Task: estimate the r²SCAN+rVV10 result for Mg2SiSe4 (I-42m) (at 300 K).
Answer: κL along a 3.9 W/m-K, lattice contribution to the b-axis thermal conductivity 3.9 W/m-K and lattice thermal conductivity along the c axis 5.4 W/m-K

Task: estimate the r²SCAN+rVV10 result for Zn3Al2Te6 (R3) (at 600 K).
Answer: phonon thermal conductivity (κph) 2.2 W/m-K, lattice thermal conductivity without isotope scattering 2.3 W/m-K, lattice thermal conductivity including grain-boundary scattering (100 nm grains) 1.4 W/m-K, phonon thermal diffusivity 1.6 mm²/s, isochoric heat capacity Cv 1.37 MJ/(m³ K) and heat-capacity-weighted anharmonic phonon linewidth as a percentage of frequency 3.2

Task: estimate the r²SCAN+U result for tetragonal Sr2FeO3Cl (P4/nmm) (absolute temperature 300 K).
Answer: κL along a 5.2 W/m-K, lattice contribution to the b-axis thermal conductivity 5.2 W/m-K and lattice thermal conductivity along the c axis 1.4 W/m-K

Task: estimate the DFT-r2SCAN result for hexagonal Sm2OSeF2 (P6_3/m) (absolute temperature 300 K).
Answer: phonon thermal conductivity (κph) 3.6 W/m-K, lattice thermal conductivity without isotope scattering 3.6 W/m-K, lattice thermal conductivity including grain-boundary scattering (100 nm grains) 2.6 W/m-K, phonon thermal diffusivity 1.7 mm²/s, isochoric heat capacity Cv 2.15 MJ/(m³ K) and heat-capacity-weighted anharmonic phonon linewidth as a percentage of frequency 1.7

Task: estimate the DFT-r2SCAN result for cubic Bi3Ga5O12 (Ia-3d) (absolute temperature 300 K).
Answer: phonon thermal conductivity (κph) 1.5 W/m-K, lattice thermal conductivity without isotope scattering 1.5 W/m-K, lattice thermal conductivity including grain-boundary scattering (100 nm grains) 1.3 W/m-K, phonon thermal diffusivity 0.56 mm²/s, isochoric heat capacity Cv 2.68 MJ/(m³ K) and heat-capacity-weighted anharmonic phonon linewidth as a percentage of frequency 5.7

Q: What does r²SCAN+rVV10 give for Sr6TeSe5 (C2/m) (at 600 K)?
A: The phonon thermal conductivity (κph) is 3.5 W/m-K, the lattice thermal conductivity without isotope scattering is 3.5 W/m-K, the lattice thermal conductivity including grain-boundary scattering (100 nm grains) is 2.7 W/m-K, the phonon thermal diffusivity is 2.6 mm²/s, the isochoric heat capacity Cv is 1.31 MJ/(m³ K) and the heat-capacity-weighted anharmonic phonon linewidth as a percentage of frequency is 2.1.

Task: estimate the DFT-r2SCAN result for monoclinic Mg2Si2AsP3 (C2) (absolute temperature 600 K).
Answer: κL along a 8.5 W/m-K, lattice contribution to the b-axis thermal conductivity 8.2 W/m-K and lattice thermal conductivity along the c axis 9.4 W/m-K

Task: estimate the r²SCAN+U result for MnTiO3 (R3c) (at 600 K).
Answer: phonon thermal conductivity (κph) 3.9 W/m-K, lattice thermal conductivity without isotope scattering 3.9 W/m-K, lattice thermal conductivity including grain-boundary scattering (100 nm grains) 3.2 W/m-K, phonon thermal diffusivity 1.1 mm²/s, isochoric heat capacity Cv 3.59 MJ/(m³ K) and heat-capacity-weighted anharmonic phonon linewidth as a percentage of frequency 5.2